Computed values

[r2SCAN+rVV10] Cs5PmO4 (#59): cell volume per atom = 28.8 A^3/atom
[r²SCAN] La2Mg16Sn (#160): G = 33.1 GPa, Young's modulus E = 78.2 GPa, Poisson ratio (ν) = 0.18, theoretical density = 2.79 g/cm3, B = 40.9 GPa, universal anisotropy index A^U = 0.04
[r²SCAN] TiPdZn (#107): interband ε_2 averaged over 800–2500 nm = 28
[r²SCAN] Sc3AsPO (#11) (remark: metallic, and in good metals electrons carry most of the heat): B/G = 1.59, speed of longitudinal sound waves = 6.45 km/s, S-wave velocity V_S = 3.77 km/s, average elastic wave velocity v_m = 4.18 km/s, T_D = 468 K, minimal lattice thermal conductivity (k_min) = 1.1 W/mK
[r²SCAN] Ba3Sr3In2Ga (#189): single-crystal elastic constant C11 = 27.5 GPa, single-crystal elastic constant C12 = 15.1 GPa, single-crystal elastic constant C13 = 15.7 GPa, single-crystal elastic constant C33 = 25.5 GPa, single-crystal elastic constant C44 = 13.2 GPa
[r²SCAN] ZrCuSiP (#129), neutral silicon vacancy, calculated in a cell of 32 atoms (remark: doubtful): mean density of states in a window of roughly ±0.4 eV centred on E_F = 0.209 states/eV per atom
[GGA-PBEsol] RbKTiCl6 (#82), lattice parameters set to RbKZrCl6 values: bulk elastic modulus = 6 GPa
[GGA-PBEsol] FeCuP (#129) (remark: without LO-TO splitting): highest phonon wavenumber at q = 0 (without LO–TO splitting) = 433 cm^-1
[r2SCAN+U+rVV10] Fe2InBr8 (#8): separation of the two highest valence bands in the VBM spin channel = 0.09 eV
[r2SCAN+rVV10 with HSE06 band edges] Rb2SrThS4 (#10), lithium substituting for strontium: (3+/+) thermodynamic transition level above the valence band edge = 0.31 eV, (3+/+) thermodynamic transition level below the conduction band edge = 2.90 eV, (+/0) thermodynamic transition level above the valence band edge = 0.88 eV, (+/0) thermodynamic transition level below the conduction band edge = 2.32 eV, (0/−) thermodynamic transition level above the valence band edge = 0.98 eV, (0/−) thermodynamic transition level below the conduction band edge = 2.22 eV
[r²SCAN] FeNiCu (#44): hyperbolic bandwidth = 0.00 eV, interband ε_2 averaged over 800–2500 nm = 18
[r2SCAN+rVV10 with HSE06 band edges] P21/c La2Si2O7(001) on C2/c CaGa4O7(100): barrier height for holes going from La2Si2O7 to CaGa4O7 = 0.62 eV, barrier height for electrons going from CaGa4O7 to La2Si2O7 = 3.08 eV
[r²SCAN] La(CN2)Cl (P21/m): G = 39 GPa, Young's modulus E = 100 GPa
[r2SCAN+rVV10] GeSeS (Pmm2): G = 13.9 GPa, Young's modulus E = 36.2 GPa, Poisson ratio (ν) = 0.30, theoretical density = 4.19 g/cm3, B = 23.1 GPa, universal anisotropy index A^U = 21 [measured: GeSeS (β): density 3.6 g/cm³ (after shock compression)]
[r2SCAN+rVV10] Cmcm ZrSi2(010)/Pna21 MgSiN2(010): shortest interfacial contact distance = 2.11 angstrom
[r²SCAN] B20 chromium monosilicide: bulk elastic modulus = 160 GPa
[PET-OMAD-S (machine-learned potential)] GaInS2 (#160): bulk elastic modulus = 49 GPa
[r²SCAN] Sr2Cu3Ga5 (Ibam): shortest Cu–Ga distance = 2.50 angstrom, shortest Sr–Ga distance = 3.20 angstrom
[r2SCAN+rVV10] a-Hf29.5Nb3.3O67.2 (remark: a learned potential made the glass): vibrational specific heat (harmonic, T = 100 K) = 0.118 J/g·K, vibrational specific heat (harmonic, T = 150 K) = 0.177 J/g·K, vibrational specific heat (harmonic, T = 200 K) = 0.223 J/g·K, vibrational specific heat (harmonic, T = 250 K) = 0.258 J/g·K, vibrational specific heat (harmonic, T = 300 K) = 0.283 J/g·K, vibrational specific heat (harmonic, T = 400 K) = 0.316 J/g·K
[r²SCAN] ZnGa2Se3S (P1), at 300 K: median free path of the heat carriers = 130 nm, median velocity of the phonons responsible for heat conduction = 2.3 km/s, median lifetime of heat-carrying phonons = 49 ps
[r2SCAN+SOC] Zr2Ni2AlSb (#122), holes in the valence band (remark: The undoped crystal's own electrons and holes change the coefficient by 10 μV/K or more up to 10¹⁹ per cm³ at 600 K and up to 10²⁰ at 900 K, and the second set's often at heavier doping and lower temperature too. Those values, of which some even have their sign reversed, hang on the gap, and on giving electrons and holes the same relaxation time. HSE06 gives these bands a gap of 0.71 eV): thermoelectric power at 900 K and a carrier density of 1e+18 cm⁻³ = -303 μV K⁻¹, thermoelectric power at 900 K and a carrier density of 1e+19 cm⁻³ = -154 μV K⁻¹, thermoelectric power at 900 K and a carrier density of 1e+20 cm⁻³ = 383 μV K⁻¹, thermoelectric power at 900 K and a carrier density of 1e+21 cm⁻³ = 241 μV K⁻¹
[r2SCAN+rVV10] Cs3Na3Bi2 (#156): convex hull distance ΔE_hull = 43 meV/atom, cohesive energy (E_coh) = 1.83 eV/atom, theoretical density = 4.17 g/cm3, formation energy with SOC = -0.475 eV/atom
[r²SCAN] SrAg3Ga3 (#166): interband ε_2 at 3 eV = 9.8, interband ε_2 at 5 eV = 3.7
[r2SCAN+U] Cu3CdFe4O12 (#204): net magnetization = 0.00 μB/atom